Simulation summary

When CB electrons in rubidium hexafluoroplatinate(IV) (P-3m1, trigonal) is calculated with r²SCAN + spin-orbit coupling (remark: The electrons are so heavy that they may hop rather than move in bands, which the calculation assumes), the S (300 K, doping 1e+18 cm⁻³) is -794 μV K⁻¹, the S (300 K, doping 1e+19 cm⁻³) is -596 μV K⁻¹, the S (300 K, doping 1e+20 cm⁻³) is -397 μV K⁻¹ and the S (300 K, doping 1e+21 cm⁻³) is -196 μV K⁻¹.
We ran HSE06 + spin-orbit coupling on CB electrons in BaZr2O5 (C2/m, monoclinic) and found that its S (300 K, doping 1e+18 cm⁻³) is -516 μV K⁻¹, its S (300 K, doping 1e+19 cm⁻³) is -320 μV K⁻¹, its S (300 K, doping 1e+20 cm⁻³) is -141 μV K⁻¹ and its S (300 K, doping 1e+21 cm⁻³) is -27 μV K⁻¹.
We ran HSE06 + spin-orbit coupling on p-type carriers in ZrSnF6 (Fm-3m, cubic) and found that its S (300 K, doping 1e+18 cm⁻³) is 580 μV K⁻¹, its S (300 K, doping 1e+19 cm⁻³) is 382 μV K⁻¹, its S (300 K, doping 1e+20 cm⁻³) is 195 μV K⁻¹ and its S (300 K, doping 1e+21 cm⁻³) is 64 μV K⁻¹.
When electrons in CuAlBr4 (P-42c) is calculated with HSE06 + spin-orbit coupling, the S (300 K, doping 1e+18 cm⁻³) is -350 μV K⁻¹, the S (300 K, doping 1e+19 cm⁻³) is -165 μV K⁻¹ and the S (300 K, doping 1e+20 cm⁻³) is -46 μV K⁻¹.
When CB electrons in SrAg2O4 (I41/a, tetragonal) is calculated with HSE06 + spin-orbit coupling, the S (300 K, doping 1e+18 cm⁻³) is -626 μV K⁻¹, the S (300 K, doping 1e+19 cm⁻³) is -428 μV K⁻¹, the S (300 K, doping 1e+20 cm⁻³) is -232 μV K⁻¹ and the S (300 K, doping 1e+21 cm⁻³) is -74 μV K⁻¹.
We ran r²SCAN + spin-orbit coupling on p-type carriers in InTeBr (P21/c, monoclinic) and found that its S (300 K, doping 1e+18 cm⁻³) is 462 μV K⁻¹, its S (300 K, doping 1e+19 cm⁻³) is 269 μV K⁻¹, its S (300 K, doping 1e+20 cm⁻³) is 111 μV K⁻¹ and its S (300 K, doping 1e+21 cm⁻³) is 35 μV K⁻¹.
When p-type carriers in La5AgSe8 (I-4, tetragonal) is calculated with r²SCAN + spin-orbit coupling, the S (300 K, doping 1e+18 cm⁻³) is 620 μV K⁻¹, the S (300 K, doping 1e+19 cm⁻³) is 422 μV K⁻¹, the S (300 K, doping 1e+20 cm⁻³) is 226 μV K⁻¹ and the S (300 K, doping 1e+21 cm⁻³) is 55 μV K⁻¹.
We ran HSE06 + spin-orbit coupling on CB electrons in Mg3CdTe4 (P-4m2, tetragonal) and found that its S (300 K, doping 1e+18 cm⁻³) is -271 μV K⁻¹, its S (300 K, doping 1e+19 cm⁻³) is -105 μV K⁻¹ and its S (300 K, doping 1e+20 cm⁻³) is -27 μV K⁻¹.
When holes in Ag2AsPSe4 (P1) is calculated with HSE06 + spin-orbit coupling, the S (300 K, doping 1e+18 cm⁻³) is 639 μV K⁻¹, the S (300 K, doping 1e+19 cm⁻³) is 441 μV K⁻¹, the S (300 K, doping 1e+20 cm⁻³) is 251 μV K⁻¹ and the S (300 K, doping 1e+21 cm⁻³) is 92 μV K⁻¹.
We ran r²SCAN + spin-orbit coupling on holes in PdSnSe3 (C2/m) (remark: The undoped crystal's own electrons and holes change the coefficient by 10 μV/K or more up to 10¹⁹ per cm³ at 900 K, and the second set's often at heavier doping and lower temperature too. Those values hang on the gap, and on giving electrons and holes the same relaxation time. r2SCAN usually makes a gap too narrow) and found that its S (300 K, doping 1e+18 cm⁻³) is 502 μV K⁻¹, its S (300 K, doping 1e+19 cm⁻³) is 306 μV K⁻¹ and its S (300 K, doping 1e+20 cm⁻³) is 125 μV K⁻¹.
When p-type carriers in lithiowodginite (LiTa3O8) is calculated with HSE06 + spin-orbit coupling, the S (300 K, doping 1e+18 cm⁻³) is 618 μV K⁻¹, the S (300 K, doping 1e+19 cm⁻³) is 421 μV K⁻¹, the S (300 K, doping 1e+20 cm⁻³) is 229 μV K⁻¹ and the S (300 K, doping 1e+21 cm⁻³) is 86 μV K⁻¹.
We ran r²SCAN + spin-orbit coupling on holes in SrCuSbOSe2 (P21/m) (remark: The undoped crystal's own electrons and holes change the coefficient by 10 μV/K or more up to 10¹⁸ per cm³ at 900 K, and the second set's often at heavier doping and lower temperature too. Those values hang on the gap, and on giving electrons and holes the same relaxation time. r2SCAN usually makes a gap too narrow. HSE06 gives these bands a gap of 1.78 eV) and found that its S (300 K, doping 1e+18 cm⁻³) is 695 μV K⁻¹, its S (300 K, doping 1e+19 cm⁻³) is 497 μV K⁻¹, its S (300 K, doping 1e+20 cm⁻³) is 301 μV K⁻¹ and its S (300 K, doping 1e+21 cm⁻³) is 122 μV K⁻¹.
We ran HSE06 + spin-orbit coupling on p-type carriers in ilmenite cadmium titanate and found that its S (300 K, doping 1e+18 cm⁻³) is 773 μV K⁻¹, its S (300 K, doping 1e+19 cm⁻³) is 575 μV K⁻¹, its S (300 K, doping 1e+20 cm⁻³) is 378 μV K⁻¹ and its S (300 K, doping 1e+21 cm⁻³) is 187 μV K⁻¹.
We ran r²SCAN + spin-orbit coupling on p-type carriers in scheelite-type samarium arsenate and found that its S (300 K, doping 1e+18 cm⁻³) is 756 μV K⁻¹, its S (300 K, doping 1e+19 cm⁻³) is 558 μV K⁻¹, its S (300 K, doping 1e+20 cm⁻³) is 361 μV K⁻¹ and its S (300 K, doping 1e+21 cm⁻³) is 176 μV K⁻¹.
We ran HSE06 + spin-orbit coupling on CB electrons in NaInS2 (R-3m, rhombohedral) and found that its S (300 K, doping 1e+18 cm⁻³) is -478 μV K⁻¹, its S (300 K, doping 1e+19 cm⁻³) is -284 μV K⁻¹, its S (300 K, doping 1e+20 cm⁻³) is -113 μV K⁻¹ and its S (300 K, doping 1e+21 cm⁻³) is -31 μV K⁻¹.
When electrons in AgGaSiO4 (I-4) is calculated with r²SCAN + spin-orbit coupling, the S (300 K, doping 1e+18 cm⁻³) is -376 μV K⁻¹, the S (300 K, doping 1e+19 cm⁻³) is -188 μV K⁻¹ and the S (300 K, doping 1e+20 cm⁻³) is -56 μV K⁻¹.
When CB electrons in Y2ZrO5 (Pnma, orthorhombic) is calculated with r²SCAN + spin-orbit coupling, the S (300 K, doping 1e+18 cm⁻³) is -463 μV K⁻¹, the S (300 K, doping 1e+19 cm⁻³) is -268 μV K⁻¹ and the S (300 K, doping 1e+20 cm⁻³) is -102 μV K⁻¹.
We ran r²SCAN + spin-orbit coupling on CB electrons in Hf2Pd2InBi (I-42d, tetragonal) (remark: The undoped crystal's own electrons and holes change the coefficient by 10 μV/K or more up to 10¹⁹ per cm³ at 600 K and up to 10²⁰ at 900 K, and the second set's often at heavier doping and lower temperature too. Those values hang on the gap, and on giving electrons and holes the same relaxation time. HSE06 gives these bands a gap of 0.46 eV) and found that its S (300 K, doping 1e+18 cm⁻³) is -528 μV K⁻¹, its S (300 K, doping 1e+19 cm⁻³) is -335 μV K⁻¹, its S (300 K, doping 1e+20 cm⁻³) is -162 μV K⁻¹ and its S (300 K, doping 1e+21 cm⁻³) is -41 μV K⁻¹.
When p-type carriers in C16H11Cl4CsO6 (P-1, triclinic) is calculated with HSE06 + spin-orbit coupling (remark: The holes are so heavy that they may hop rather than move in bands, which the calculation assumes), the S (300 K, doping 1e+18 cm⁻³) is 720 μV K⁻¹, the S (300 K, doping 1e+19 cm⁻³) is 522 μV K⁻¹, the S (300 K, doping 1e+20 cm⁻³) is 322 μV K⁻¹ and the S (300 K, doping 1e+21 cm⁻³) is 116 μV K⁻¹.
We ran HSE06 on p-type carriers in CsNdTe2 (R-3m, rhombohedral) and found that its S (300 K, doping 1e+18 cm⁻³) is 504 μV K⁻¹, its S (300 K, doping 1e+19 cm⁻³) is 308 μV K⁻¹, its S (300 K, doping 1e+20 cm⁻³) is 134 μV K⁻¹ and its S (300 K, doping 1e+21 cm⁻³) is 24 μV K⁻¹.
We ran r²SCAN + spin-orbit coupling on CB electrons in MgHg2Te3 (Cmc21, orthorhombic) (remark: The undoped crystal's own electrons and holes change the coefficient by 10 μV/K or more up to 10¹⁸ per cm³ at 900 K, and the second set's often at heavier doping and lower temperature too. Those values hang on the gap, and on giving electrons and holes the same relaxation time. r2SCAN usually makes a gap too narrow. HSE06 gives these bands a gap of 0.83 eV) and found that its S (300 K, doping 1e+18 cm⁻³) is -170 μV K⁻¹ and its S (300 K, doping 1e+19 cm⁻³) is -56 μV K⁻¹.
When CB electrons in C6H18O8P2Zn (C2/c, monoclinic) is calculated with HSE06 + spin-orbit coupling, the S (300 K, doping 1e+18 cm⁻³) is -547 μV K⁻¹, the S (300 K, doping 1e+19 cm⁻³) is -350 μV K⁻¹, the S (300 K, doping 1e+20 cm⁻³) is -162 μV K⁻¹ and the S (300 K, doping 1e+21 cm⁻³) is -27 μV K⁻¹.
When CB electrons in 2H-silver cobalt oxide (P63/mmc, hexagonal) is calculated with r²SCAN+U + spin-orbit coupling, the S (300 K, doping 1e+18 cm⁻³) is -603 μV K⁻¹, the S (300 K, doping 1e+19 cm⁻³) is -405 μV K⁻¹, the S (300 K, doping 1e+20 cm⁻³) is -213 μV K⁻¹ and the S (300 K, doping 1e+21 cm⁻³) is -68 μV K⁻¹.
When electrons in K6Si2O7 (P21/c) is calculated with r²SCAN + spin-orbit coupling, the S (300 K, doping 1e+18 cm⁻³) is -402 μV K⁻¹, the S (300 K, doping 1e+19 cm⁻³) is -211 μV K⁻¹ and the S (300 K, doping 1e+20 cm⁻³) is -67 μV K⁻¹.
We ran r²SCAN + spin-orbit coupling on CB electrons in strontium magnesium tungstate (Fm-3m, cubic) and found that its S (300 K, doping 1e+18 cm⁻³) is -716 μV K⁻¹, its S (300 K, doping 1e+19 cm⁻³) is -518 μV K⁻¹, its S (300 K, doping 1e+20 cm⁻³) is -321 μV K⁻¹ and its S (300 K, doping 1e+21 cm⁻³) is -132 μV K⁻¹.
When CB electrons in BaPd(SeO3)2 (C2/c, monoclinic) is calculated with HSE06 + spin-orbit coupling, the S (300 K, doping 1e+18 cm⁻³) is -736 μV K⁻¹, the S (300 K, doping 1e+19 cm⁻³) is -538 μV K⁻¹, the S (300 K, doping 1e+20 cm⁻³) is -339 μV K⁻¹ and the S (300 K, doping 1e+21 cm⁻³) is -139 μV K⁻¹.
When CB electrons in monoclinic lanthanum vanadate is calculated with HSE06 + spin-orbit coupling, the S (300 K, doping 1e+18 cm⁻³) is -753 μV K⁻¹, the S (300 K, doping 1e+19 cm⁻³) is -555 μV K⁻¹, the S (300 K, doping 1e+20 cm⁻³) is -357 μV K⁻¹ and the S (300 K, doping 1e+21 cm⁻³) is -160 μV K⁻¹.
We ran r²SCAN + spin-orbit coupling on p-type carriers in BaSnS2 (P21/c, monoclinic) and found that its S (300 K, doping 1e+18 cm⁻³) is 478 μV K⁻¹, its S (300 K, doping 1e+19 cm⁻³) is 284 μV K⁻¹, its S (300 K, doping 1e+20 cm⁻³) is 124 μV K⁻¹ and its S (300 K, doping 1e+21 cm⁻³) is 51 μV K⁻¹.
We ran HSE06 + spin-orbit coupling on holes in Ca2MgTeO6 (P21/c) and found that its S (300 K, doping 1e+18 cm⁻³) is 752 μV K⁻¹, its S (300 K, doping 1e+19 cm⁻³) is 553 μV K⁻¹, its S (300 K, doping 1e+20 cm⁻³) is 356 μV K⁻¹ and its S (300 K, doping 1e+21 cm⁻³) is 170 μV K⁻¹.
When CB electrons in K3PdH5 (P4/mbm, tetragonal) is calculated with HSE06 + spin-orbit coupling, the S (300 K, doping 1e+18 cm⁻³) is -541 μV K⁻¹, the S (300 K, doping 1e+19 cm⁻³) is -347 μV K⁻¹, the S (300 K, doping 1e+20 cm⁻³) is -177 μV K⁻¹ and the S (300 K, doping 1e+21 cm⁻³) is -81 μV K⁻¹.
We ran HSE06 + spin-orbit coupling on holes in CdGa4As4S (R3m) and found that its S (300 K, doping 1e+18 cm⁻³) is 364 μV K⁻¹, its S (300 K, doping 1e+19 cm⁻³) is 178 μV K⁻¹ and its S (300 K, doping 1e+20 cm⁻³) is 67 μV K⁻¹.
We ran r²SCAN + spin-orbit coupling on CB electrons in BiGeTe3 (P-31m, trigonal) (remark: The undoped crystal's own electrons and holes change the coefficient by 10 μV/K or more up to 10¹⁸ per cm³ at 300 K, up to 10¹⁹ at 600 K and up to 10¹⁹ at 900 K, and the second set's often at heavier doping and lower temperature too. Those values hang on the gap, and on giving electrons and holes the same relaxation time. r2SCAN usually makes a gap too narrow. HSE06 gives these bands a gap of 0.08 eV) and found that its S (300 K, doping 1e+18 cm⁻³) is -144 μV K⁻¹, its S (300 K, doping 1e+19 cm⁻³) is -86 μV K⁻¹ and its S (300 K, doping 1e+20 cm⁻³) is -59 μV K⁻¹.